Computed values

Compound  Symmetry  System  Theory  Remark  Result
1T-SnSe2  P-3m1  holes  r2SCAN + SOC  The undoped crystal's own electrons and holes change the coefficient by 10 μV/K or more up to 10¹⁸ per cm³ at 600 K and up to 10¹⁹ at 900 K, and the second set's often at heavier doping and lower temperature too. Those values, of which some even have their sign reversed, hang on the gap, and on giving electrons and holes the same relaxation time. r2SCAN usually makes a gap too narrow. HSE06 gives these bands a gap of 1.21 eV  S at carrier concentration 1e+18 cm⁻³ and T = 300 K 641 uV/K; S at carrier concentration 1e+19 cm⁻³ and T = 300 K 443 uV/K; S at carrier concentration 1e+20 cm⁻³ and T = 300 K 251 uV/K; S at carrier concentration 1e+21 cm⁻³ and T = 300 K 88 uV/K
6H-ZnSe  -  holes  r2SCAN + SOC  -  S at carrier concentration 1e+18 cm⁻³ and T = 300 K 499 uV/K; S at carrier concentration 1e+19 cm⁻³ and T = 300 K 304 uV/K; S at carrier concentration 1e+20 cm⁻³ and T = 300 K 126 uV/K; S at carrier concentration 1e+21 cm⁻³ and T = 300 K 37 uV/K
Cu2MgSiS4  I-42m  holes  HSE06 + SOC  -  S at carrier concentration 1e+18 cm⁻³ and T = 300 K 574 uV/K; S at carrier concentration 1e+19 cm⁻³ and T = 300 K 378 uV/K; S at carrier concentration 1e+20 cm⁻³ and T = 300 K 199 uV/K; S at carrier concentration 1e+21 cm⁻³ and T = 300 K 92 uV/K
TlErS2  R-3m  electrons  r2SCAN + SOC  -  S at carrier concentration 1e+18 cm⁻³ and T = 300 K -601 uV/K; S at carrier concentration 1e+19 cm⁻³ and T = 300 K -403 uV/K; S at carrier concentration 1e+20 cm⁻³ and T = 300 K -210 uV/K; S at carrier concentration 1e+21 cm⁻³ and T = 300 K -62 uV/K
B12 H12 Rb2  Fm-3  negative charge carriers (e⁻)  r2SCAN + SOC  -  S at carrier concentration 1e+18 cm⁻³ and T = 300 K -418 uV/K; S at carrier concentration 1e+19 cm⁻³ and T = 300 K -226 uV/K; S at carrier concentration 1e+20 cm⁻³ and T = 300 K -76 uV/K
Ca1 Ir2 P2  P3221  negative charge carriers (e⁻)  r2SCAN + SOC  The undoped crystal's own electrons and holes change the coefficient by 10 μV/K or more up to 10¹⁸ per cm³ at 300 K, up to 10¹⁹ at 600 K and up to 10²⁰ at 900 K, and the second set's often at heavier doping and lower temperature too. Those values hang on the gap, and on giving electrons and holes the same relaxation time. r2SCAN usually makes a gap too narrow. HSE06 gives these bands a gap of 0.57 eV  S at carrier concentration 1e+18 cm⁻³ and T = 300 K -569 uV/K; S at carrier concentration 1e+19 cm⁻³ and T = 300 K -390 uV/K; S at carrier concentration 1e+20 cm⁻³ and T = 300 K -210 uV/K; S at carrier concentration 1e+21 cm⁻³ and T = 300 K -88 uV/K
tetragonal CsN3  -  negative charge carriers (e⁻)  HSE06 + SOC  -  S at carrier concentration 1e+18 cm⁻³ and T = 300 K -596 uV/K; S at carrier concentration 1e+19 cm⁻³ and T = 300 K -399 uV/K; S at carrier concentration 1e+20 cm⁻³ and T = 300 K -216 uV/K; S at carrier concentration 1e+21 cm⁻³ and T = 300 K -73 uV/K
alpha-AgSbS2  C2/c  electrons  HSE06 + SOC  -  S at carrier concentration 1e+18 cm⁻³ and T = 300 K -522 uV/K; S at carrier concentration 1e+19 cm⁻³ and T = 300 K -326 uV/K; S at carrier concentration 1e+20 cm⁻³ and T = 300 K -149 uV/K; S at carrier concentration 1e+21 cm⁻³ and T = 300 K -19 uV/K
S1 Te1 Zn2  P-4m2  negative charge carriers (e⁻)  r2SCAN + SOC  -  S at carrier concentration 1e+18 cm⁻³ and T = 300 K -268 uV/K; S at carrier concentration 1e+19 cm⁻³ and T = 300 K -104 uV/K; S at carrier concentration 1e+20 cm⁻³ and T = 300 K -30 uV/K
Li4 Mo1 O5  P-1  holes  HSE06 + SOC  -  S at carrier concentration 1e+18 cm⁻³ and T = 300 K 750 uV/K; S at carrier concentration 1e+19 cm⁻³ and T = 300 K 552 uV/K; S at carrier concentration 1e+20 cm⁻³ and T = 300 K 355 uV/K; S at carrier concentration 1e+21 cm⁻³ and T = 300 K 163 uV/K
Ca1 Ge2 O7 Zr1  C2  negative charge carriers (e⁻)  HSE06 + SOC  -  S at carrier concentration 1e+18 cm⁻³ and T = 300 K -404 uV/K; S at carrier concentration 1e+19 cm⁻³ and T = 300 K -213 uV/K; S at carrier concentration 1e+20 cm⁻³ and T = 300 K -69 uV/K
O9 P2 Th2  Cmce  holes  HSE06 + SOC  -  S at carrier concentration 1e+18 cm⁻³ and T = 300 K 622 uV/K; S at carrier concentration 1e+19 cm⁻³ and T = 300 K 425 uV/K; S at carrier concentration 1e+20 cm⁻³ and T = 300 K 235 uV/K; S at carrier concentration 1e+21 cm⁻³ and T = 300 K 88 uV/K
O14 P4 Rh2 Sr1  P-1  negative charge carriers (e⁻)  r2SCAN + SOC  -  S at carrier concentration 1e+18 cm⁻³ and T = 300 K -623 uV/K; S at carrier concentration 1e+19 cm⁻³ and T = 300 K -426 uV/K; S at carrier concentration 1e+20 cm⁻³ and T = 300 K -240 uV/K; S at carrier concentration 1e+21 cm⁻³ and T = 300 K -99 uV/K
Cd4ZnO5  R3m  electrons  r2SCAN + SOC  The undoped crystal's own electrons and holes change the coefficient by 10 μV/K or more up to 10¹⁸ per cm³ at 300 K, up to 10¹⁹ at 600 K and up to 10¹⁹ at 900 K, and the second set's often at heavier doping and lower temperature too. Those values hang on the gap, and on giving electrons and holes the same relaxation time. r2SCAN usually makes a gap too narrow  S at carrier concentration 1e+18 cm⁻³ and T = 300 K -145 uV/K; S at carrier concentration 1e+19 cm⁻³ and T = 300 K -62 uV/K; S at carrier concentration 1e+20 cm⁻³ and T = 300 K -26 uV/K
O5 P1 Ta1  P4/n  holes  r2SCAN + SOC  -  S at carrier concentration 1e+18 cm⁻³ and T = 300 K 738 uV/K; S at carrier concentration 1e+19 cm⁻³ and T = 300 K 539 uV/K; S at carrier concentration 1e+20 cm⁻³ and T = 300 K 342 uV/K; S at carrier concentration 1e+21 cm⁻³ and T = 300 K 155 uV/K
orthorhombic perovskite BaPbO3  -  negative charge carriers (e⁻)  r2SCAN + SOC  The undoped crystal's own electrons and holes change the coefficient by 10 μV/K or more up to 10¹⁸ per cm³ at 300 K, up to 10¹⁹ at 600 K and up to 10²⁰ at 900 K, and the second set's often at heavier doping and lower temperature too. Those values hang on the gap, and on giving electrons and holes the same relaxation time. r2SCAN usually makes a gap too narrow. HSE06 gives these bands a gap of 0.49 eV  S at carrier concentration 1e+18 cm⁻³ and T = 300 K -386 uV/K; S at carrier concentration 1e+19 cm⁻³ and T = 300 K -220 uV/K; S at carrier concentration 1e+20 cm⁻³ and T = 300 K -71 uV/K
SnWO4  Pnna  electrons  r2SCAN + SOC  -  S at carrier concentration 1e+18 cm⁻³ and T = 300 K -614 uV/K; S at carrier concentration 1e+19 cm⁻³ and T = 300 K -415 uV/K; S at carrier concentration 1e+20 cm⁻³ and T = 300 K -220 uV/K; S at carrier concentration 1e+21 cm⁻³ and T = 300 K -64 uV/K
wurtzite-derived BeSiN2  -  holes  HSE06 + SOC  -  S at carrier concentration 1e+18 cm⁻³ and T = 300 K 617 uV/K; S at carrier concentration 1e+19 cm⁻³ and T = 300 K 421 uV/K; S at carrier concentration 1e+20 cm⁻³ and T = 300 K 242 uV/K; S at carrier concentration 1e+21 cm⁻³ and T = 300 K 103 uV/K
Ir2 Se4 Zn1  Fd-3m  holes  r2SCAN + SOC  The undoped crystal's own electrons and holes change the coefficient by 10 μV/K or more up to 10¹⁸ per cm³ at 600 K and up to 10¹⁹ at 900 K, and the second set's often at heavier doping and lower temperature too. Those values, of which some even have their sign reversed, hang on the gap, and on giving electrons and holes the same relaxation time. r2SCAN usually makes a gap too narrow. HSE06 gives these bands a gap of 1.59 eV  S at carrier concentration 1e+18 cm⁻³ and T = 300 K 724 uV/K; S at carrier concentration 1e+19 cm⁻³ and T = 300 K 526 uV/K; S at carrier concentration 1e+20 cm⁻³ and T = 300 K 331 uV/K; S at carrier concentration 1e+21 cm⁻³ and T = 300 K 148 uV/K
Ag1 S4 Sc1 Sn1  Imma  holes  r2SCAN + SOC  The undoped crystal's own electrons and holes change the coefficient by 10 μV/K or more up to 10¹⁹ per cm³ at 600 K and up to 10²⁰ at 900 K, and the second set's often at heavier doping and lower temperature too. Those values, of which some even have their sign reversed, hang on the gap, and on giving electrons and holes the same relaxation time. r2SCAN usually makes a gap too narrow. HSE06 gives these bands a gap of 0.92 eV  S at carrier concentration 1e+18 cm⁻³ and T = 300 K 550 uV/K; S at carrier concentration 1e+19 cm⁻³ and T = 300 K 355 uV/K; S at carrier concentration 1e+20 cm⁻³ and T = 300 K 177 uV/K; S at carrier concentration 1e+21 cm⁻³ and T = 300 K 74 uV/K
Ba4 C2 Cu1 Na1 O10  I-42m  negative charge carriers (e⁻)  HSE06 + SOC  -  S at carrier concentration 1e+18 cm⁻³ and T = 300 K -580 uV/K; S at carrier concentration 1e+19 cm⁻³ and T = 300 K -382 uV/K; S at carrier concentration 1e+20 cm⁻³ and T = 300 K -184 uV/K; S at carrier concentration 1e+21 cm⁻³ and T = 300 K -31 uV/K
Ba2 F1 O3 Sc1  I4mm  negative charge carriers (e⁻)  r2SCAN + SOC  -  S at carrier concentration 1e+18 cm⁻³ and T = 300 K -420 uV/K; S at carrier concentration 1e+19 cm⁻³ and T = 300 K -228 uV/K; S at carrier concentration 1e+20 cm⁻³ and T = 300 K -77 uV/K
Ag4 Cd1 S7 Si2  Cc  holes  HSE06 + SOC  -  S at carrier concentration 1e+18 cm⁻³ and T = 300 K 573 uV/K; S at carrier concentration 1e+19 cm⁻³ and T = 300 K 375 uV/K; S at carrier concentration 1e+20 cm⁻³ and T = 300 K 179 uV/K; S at carrier concentration 1e+21 cm⁻³ and T = 300 K 18 uV/K
La2 S6 Sc1 Y1  P21/c  holes  HSE06 + SOC  -  S at carrier concentration 1e+18 cm⁻³ and T = 300 K 452 uV/K; S at carrier concentration 1e+19 cm⁻³ and T = 300 K 259 uV/K; S at carrier concentration 1e+20 cm⁻³ and T = 300 K 101 uV/K; S at carrier concentration 1e+21 cm⁻³ and T = 300 K 45 uV/K
Se4 Te1  Cc  negative charge carriers (e⁻)  r2SCAN + SOC  The undoped crystal's own electrons and holes change the coefficient by 10 μV/K or more up to 10¹⁸ per cm³ at 600 K and up to 10¹⁹ at 900 K, and the second set's often at heavier doping and lower temperature too. Those values, of which some even have their sign reversed, hang on the gap, and on giving electrons and holes the same relaxation time. r2SCAN usually makes a gap too narrow. HSE06 gives these bands a gap of 1.09 eV  S at carrier concentration 1e+18 cm⁻³ and T = 300 K -602 uV/K; S at carrier concentration 1e+19 cm⁻³ and T = 300 K -404 uV/K; S at carrier concentration 1e+20 cm⁻³ and T = 300 K -213 uV/K; S at carrier concentration 1e+21 cm⁻³ and T = 300 K -66 uV/K
B1 O3 Y1  Cmcm  negative charge carriers (e⁻)  r2SCAN + SOC  -  S at carrier concentration 1e+18 cm⁻³ and T = 300 K -654 uV/K; S at carrier concentration 1e+19 cm⁻³ and T = 300 K -455 uV/K; S at carrier concentration 1e+20 cm⁻³ and T = 300 K -258 uV/K; S at carrier concentration 1e+21 cm⁻³ and T = 300 K -83 uV/K
Mg3Hg2Se5  I-4m2  electrons  HSE06 + SOC  -  S at carrier concentration 1e+18 cm⁻³ and T = 300 K -260 uV/K; S at carrier concentration 1e+19 cm⁻³ and T = 300 K -99 uV/K; S at carrier concentration 1e+20 cm⁻³ and T = 300 K -26 uV/K
Ir1 S1 Sn1  P21/c  holes  HSE06 + SOC  -  S at carrier concentration 1e+18 cm⁻³ and T = 300 K 400 uV/K; S at carrier concentration 1e+19 cm⁻³ and T = 300 K 211 uV/K; S at carrier concentration 1e+20 cm⁻³ and T = 300 K 76 uV/K; S at carrier concentration 1e+21 cm⁻³ and T = 300 K 32 uV/K
Cd1 Mg2 S4 Zn1  I-42m  holes  r2SCAN + SOC  -  S at carrier concentration 1e+18 cm⁻³ and T = 300 K 631 uV/K; S at carrier concentration 1e+19 cm⁻³ and T = 300 K 434 uV/K; S at carrier concentration 1e+20 cm⁻³ and T = 300 K 248 uV/K; S at carrier concentration 1e+21 cm⁻³ and T = 300 K 100 uV/K
Mg1 P1 S1 Se2  C2/m  holes  r2SCAN + SOC  -  S at carrier concentration 1e+18 cm⁻³ and T = 300 K 583 uV/K; S at carrier concentration 1e+19 cm⁻³ and T = 300 K 386 uV/K; S at carrier concentration 1e+20 cm⁻³ and T = 300 K 196 uV/K; S at carrier concentration 1e+21 cm⁻³ and T = 300 K 50 uV/K
SrCu2GeS4  P3221  holes  HSE06 + SOC  -  S at carrier concentration 1e+18 cm⁻³ and T = 300 K 513 uV/K; S at carrier concentration 1e+19 cm⁻³ and T = 300 K 318 uV/K; S at carrier concentration 1e+20 cm⁻³ and T = 300 K 140 uV/K; S at carrier concentration 1e+21 cm⁻³ and T = 300 K 36 uV/K
B3 Li1 S6 Sr1  Cc  negative charge carriers (e⁻)  r2SCAN + SOC  -  S at carrier concentration 1e+18 cm⁻³ and T = 300 K -691 uV/K; S at carrier concentration 1e+19 cm⁻³ and T = 300 K -493 uV/K; S at carrier concentration 1e+20 cm⁻³ and T = 300 K -294 uV/K; S at carrier concentration 1e+21 cm⁻³ and T = 300 K -94 uV/K